Formula & Symmetry & Theory & Remark & Cross-section at the first peak of the O K edge by the Bethe-Salpeter equation [Mb] \\
\hline
Ho$_3$NOSe$_2$ & C2/m & the Bethe-Salpeter equation for an X-ray absorption spectrum (on r2SCAN's bands) & - & 1.02 \\
BaSr3Ti4O12 & P4/mmm & the Bethe-Salpeter equation for an X-ray absorption spectrum (on r2SCAN's bands) & at one of O's 5 sites & 1.76 \\